DFT results

Lu<sub>5</sub>Si<sub>3</sub> in contact with silicon(111), with segregated Zr by r²SCAN → interface energy 0.36 J/m²
antimony in contact with AlGaSb<sub>2</sub>(110) by r²SCAN → interface energy 0.50 J/m²